Computed values

| formula | symmetry | system | theory | remark | result |
|---|---|---|---|---|---|
| cubic dilithium oxide | Fm-3m, #225 | electrons | r²SCAN + SOC | - | thermoelectric power at room temperature and a carrier density of 1e+18 cm⁻³ -508 μV/K; thermoelectric power at room temperature and a carrier density of 1e+19 cm⁻³ -312 μV/K; thermoelectric power at room temperature and a carrier density of 1e+20 cm⁻³ -134 μV/K; thermoelectric power at room temperature and a carrier density of 1e+21 cm⁻³ -34 μV/K |
| monoclinic Li2Nb4O11 | C2/c, #15 | holes | HSE06 + SOC | - | thermoelectric power at room temperature and a carrier density of 1e+18 cm⁻³ 626 μV/K; thermoelectric power at room temperature and a carrier density of 1e+19 cm⁻³ 429 μV/K; thermoelectric power at room temperature and a carrier density of 1e+20 cm⁻³ 248 μV/K; thermoelectric power at room temperature and a carrier density of 1e+21 cm⁻³ 121 μV/K |
| orthorhombic Ca2MgSb2 | Cmc2_1, #36 | holes | HSE06 + SOC | - | thermoelectric power at room temperature and a carrier density of 1e+18 cm⁻³ 355 μV/K; thermoelectric power at room temperature and a carrier density of 1e+19 cm⁻³ 173 μV/K; thermoelectric power at room temperature and a carrier density of 1e+20 cm⁻³ 58 μV/K |
| orthorhombic AlCa2InS5 | Cmc2_1, #36 | electrons | r²SCAN + SOC | - | thermoelectric power at room temperature and a carrier density of 1e+18 cm⁻³ -567 μV/K; thermoelectric power at room temperature and a carrier density of 1e+19 cm⁻³ -370 μV/K; thermoelectric power at room temperature and a carrier density of 1e+20 cm⁻³ -182 μV/K; thermoelectric power at room temperature and a carrier density of 1e+21 cm⁻³ -40 μV/K |
| LaCoC2 | Cc | electrons | r²SCAN + SOC | The undoped crystal's own electrons and holes change the coefficient by 10 μV/K or more up to 10²⁰ per cm³ at 300 K, up to 10²¹ at 600 K and up to 10²¹ at 900 K, and the second set's often at heavier doping and lower temperature too. Those values hang on the gap, and on giving electrons and holes the same relaxation time. r2SCAN usually makes a gap too narrow. HSE06 gives these bands a gap of 0.31 eV | thermoelectric power at room temperature and a carrier density of 1e+18 cm⁻³ -11 μV/K; thermoelectric power at room temperature and a carrier density of 1e+19 cm⁻³ -21 μV/K; thermoelectric power at room temperature and a carrier density of 1e+20 cm⁻³ -98 μV/K; thermoelectric power at room temperature and a carrier density of 1e+21 cm⁻³ -89 μV/K |
| trigonal F6SnTl2 | P-3m1, #164 | holes | r²SCAN + SOC | - | thermoelectric power at room temperature and a carrier density of 1e+18 cm⁻³ 822 μV/K; thermoelectric power at room temperature and a carrier density of 1e+19 cm⁻³ 624 μV/K; thermoelectric power at room temperature and a carrier density of 1e+20 cm⁻³ 425 μV/K; thermoelectric power at room temperature and a carrier density of 1e+21 cm⁻³ 225 μV/K |
| tetragonal ordered In0.5Al0.5Sb | P-4m2, #115 | electrons | HSE06 + SOC | - | thermoelectric power at room temperature and a carrier density of 1e+18 cm⁻³ -302 μV/K; thermoelectric power at room temperature and a carrier density of 1e+19 cm⁻³ -154 μV/K; thermoelectric power at room temperature and a carrier density of 1e+20 cm⁻³ -73 μV/K; thermoelectric power at room temperature and a carrier density of 1e+21 cm⁻³ -36 μV/K |
| K3ScSi2O7 | P63/mmc | holes | r²SCAN + SOC | - | thermoelectric power at room temperature and a carrier density of 1e+18 cm⁻³ 621 μV/K; thermoelectric power at room temperature and a carrier density of 1e+19 cm⁻³ 423 μV/K; thermoelectric power at room temperature and a carrier density of 1e+20 cm⁻³ 225 μV/K; thermoelectric power at room temperature and a carrier density of 1e+21 cm⁻³ 56 μV/K |
| tetragonal Ag3Al2InSe6 | I-4, #82 | holes | r²SCAN + SOC | The undoped crystal's own electrons and holes change the coefficient by 10 μV/K or more up to 10¹⁸ per cm³ at 900 K, and the second set's often at heavier doping and lower temperature too. Those values hang on the gap, and on giving electrons and holes the same relaxation time. r2SCAN usually makes a gap too narrow. HSE06 gives these bands a gap of 1.75 eV | thermoelectric power at room temperature and a carrier density of 1e+18 cm⁻³ 532 μV/K; thermoelectric power at room temperature and a carrier density of 1e+19 cm⁻³ 340 μV/K; thermoelectric power at room temperature and a carrier density of 1e+20 cm⁻³ 179 μV/K; thermoelectric power at room temperature and a carrier density of 1e+21 cm⁻³ 79 μV/K |
| α-LiAlH4 | P21/c | electrons | HSE06 + SOC | - | thermoelectric power at room temperature and a carrier density of 1e+18 cm⁻³ -515 μV/K; thermoelectric power at room temperature and a carrier density of 1e+19 cm⁻³ -319 μV/K; thermoelectric power at room temperature and a carrier density of 1e+20 cm⁻³ -147 μV/K; thermoelectric power at room temperature and a carrier density of 1e+21 cm⁻³ -59 μV/K |
| orthorhombic BaCuScTe3 | Cmcm, #63 | electrons | HSE06 + SOC | - | thermoelectric power at room temperature and a carrier density of 1e+18 cm⁻³ -420 μV/K; thermoelectric power at room temperature and a carrier density of 1e+19 cm⁻³ -228 μV/K; thermoelectric power at room temperature and a carrier density of 1e+20 cm⁻³ -78 μV/K; thermoelectric power at room temperature and a carrier density of 1e+21 cm⁻³ -22 μV/K |
| trigonal MgO3Zn2 | P-3m1, #164 | holes | r²SCAN + SOC | - | thermoelectric power at room temperature and a carrier density of 1e+18 cm⁻³ 716 μV/K; thermoelectric power at room temperature and a carrier density of 1e+19 cm⁻³ 518 μV/K; thermoelectric power at room temperature and a carrier density of 1e+20 cm⁻³ 326 μV/K; thermoelectric power at room temperature and a carrier density of 1e+21 cm⁻³ 179 μV/K |
| Be2SeS | I-42d | electrons | r²SCAN + SOC | - | thermoelectric power at room temperature and a carrier density of 1e+18 cm⁻³ -468 μV/K; thermoelectric power at room temperature and a carrier density of 1e+19 cm⁻³ -274 μV/K; thermoelectric power at room temperature and a carrier density of 1e+20 cm⁻³ -106 μV/K; thermoelectric power at room temperature and a carrier density of 1e+21 cm⁻³ -26 μV/K |
| tetragonal Ba6Hf5S16 | I4/mmm, #139 | electrons | r²SCAN + SOC | The undoped crystal's own electrons and holes change the coefficient by 10 μV/K or more up to 10¹⁸ per cm³ at 900 K, and the second set's often at heavier doping and lower temperature too. Those values hang on the gap, and on giving electrons and holes the same relaxation time. r2SCAN usually makes a gap too narrow. HSE06 gives these bands a gap of 1.32 eV | thermoelectric power at room temperature and a carrier density of 1e+18 cm⁻³ -402 μV/K; thermoelectric power at room temperature and a carrier density of 1e+19 cm⁻³ -206 μV/K; thermoelectric power at room temperature and a carrier density of 1e+20 cm⁻³ -51 μV/K |
| hexagonal barium gallate | P6_322, #182 | holes | r²SCAN + SOC | The holes are so heavy that they may hop rather than move in bands, which the calculation assumes | thermoelectric power at room temperature and a carrier density of 1e+18 cm⁻³ 825 μV/K; thermoelectric power at room temperature and a carrier density of 1e+19 cm⁻³ 627 μV/K; thermoelectric power at room temperature and a carrier density of 1e+20 cm⁻³ 429 μV/K; thermoelectric power at room temperature and a carrier density of 1e+21 cm⁻³ 233 μV/K |
| RbLiBr2 | Cmcm | electrons | HSE06 + SOC | - | thermoelectric power at room temperature and a carrier density of 1e+18 cm⁻³ -367 μV/K; thermoelectric power at room temperature and a carrier density of 1e+19 cm⁻³ -180 μV/K; thermoelectric power at room temperature and a carrier density of 1e+20 cm⁻³ -53 μV/K |
| PdAs2 | Pa-3 | electrons | r²SCAN + SOC | The undoped crystal's own electrons and holes change the coefficient by 10 μV/K or more up to 10²¹ per cm³ at 300 K, up to 10²¹ at 600 K and up to 10²¹ at 900 K, and the second set's often at heavier doping and lower temperature too. Those values, of which some even have their sign reversed, hang on the overlap, and on giving electrons and holes the same relaxation time. r2SCAN can close a real gap. HSE06 gives these bands no gap | thermoelectric power at room temperature and a carrier density of 1e+18 cm⁻³ 12 μV/K; thermoelectric power at room temperature and a carrier density of 1e+19 cm⁻³ 12 μV/K; thermoelectric power at room temperature and a carrier density of 1e+20 cm⁻³ 9 μV/K; thermoelectric power at room temperature and a carrier density of 1e+21 cm⁻³ -20 μV/K |
| orthorhombic strontium hafnium oxide | Pnma, #62 | electrons | HSE06 + SOC | - | thermoelectric power at room temperature and a carrier density of 1e+18 cm⁻³ -488 μV/K; thermoelectric power at room temperature and a carrier density of 1e+19 cm⁻³ -296 μV/K; thermoelectric power at room temperature and a carrier density of 1e+20 cm⁻³ -134 μV/K; thermoelectric power at room temperature and a carrier density of 1e+21 cm⁻³ -47 μV/K |
| Cs2LiNbS4 | P-1 | holes | r²SCAN + SOC | - | thermoelectric power at room temperature and a carrier density of 1e+18 cm⁻³ 671 μV/K; thermoelectric power at room temperature and a carrier density of 1e+19 cm⁻³ 473 μV/K; thermoelectric power at room temperature and a carrier density of 1e+20 cm⁻³ 279 μV/K; thermoelectric power at room temperature and a carrier density of 1e+21 cm⁻³ 116 μV/K |
| rhombohedral Cl6Cs2LiSc | R-3m, #166 | electrons | r²SCAN + SOC | The electrons are so heavy that they may hop rather than move in bands, which the calculation assumes | thermoelectric power at room temperature and a carrier density of 1e+18 cm⁻³ -753 μV/K; thermoelectric power at room temperature and a carrier density of 1e+19 cm⁻³ -555 μV/K; thermoelectric power at room temperature and a carrier density of 1e+20 cm⁻³ -357 μV/K; thermoelectric power at room temperature and a carrier density of 1e+21 cm⁻³ -163 μV/K |
| triclinic AgC3N2H6S | P-1, #2 | holes | HSE06 + SOC | - | thermoelectric power at room temperature and a carrier density of 1e+18 cm⁻³ 708 μV/K; thermoelectric power at room temperature and a carrier density of 1e+19 cm⁻³ 510 μV/K; thermoelectric power at room temperature and a carrier density of 1e+20 cm⁻³ 313 μV/K; thermoelectric power at room temperature and a carrier density of 1e+21 cm⁻³ 129 μV/K |
| Li5NbO5 | C2/m | holes | HSE06 + SOC | - | thermoelectric power at room temperature and a carrier density of 1e+18 cm⁻³ 720 μV/K; thermoelectric power at room temperature and a carrier density of 1e+19 cm⁻³ 521 μV/K; thermoelectric power at room temperature and a carrier density of 1e+20 cm⁻³ 324 μV/K; thermoelectric power at room temperature and a carrier density of 1e+21 cm⁻³ 137 μV/K |
| monoclinic As2LaP | Pm, #6 | holes | HSE06 + SOC | - | thermoelectric power at room temperature and a carrier density of 1e+18 cm⁻³ 49 μV/K; thermoelectric power at room temperature and a carrier density of 1e+19 cm⁻³ 130 μV/K; thermoelectric power at room temperature and a carrier density of 1e+20 cm⁻³ 83 μV/K; thermoelectric power at room temperature and a carrier density of 1e+21 cm⁻³ 53 μV/K |
| monoclinic AuKO8S2 | C2/c, #15 | holes | r²SCAN + SOC | The holes are so heavy that they may hop rather than move in bands, which the calculation assumes | thermoelectric power at room temperature and a carrier density of 1e+18 cm⁻³ 734 μV/K; thermoelectric power at room temperature and a carrier density of 1e+19 cm⁻³ 536 μV/K; thermoelectric power at room temperature and a carrier density of 1e+20 cm⁻³ 339 μV/K; thermoelectric power at room temperature and a carrier density of 1e+21 cm⁻³ 151 μV/K |